DFT results

We ran HSE06 on trigonal ZrTa5C4 (P3m1, no. 156) and found that its unit cell volume (10 atoms) is 135.3 Å³.

When tetragonal ZnAl2GeN4 (I-42m, no. 121) is calculated with r²SCANh, the unit cell volume is 172.5 Å³, the number of atoms in the cell is 16 and the volume per atom is 10.78 Å³.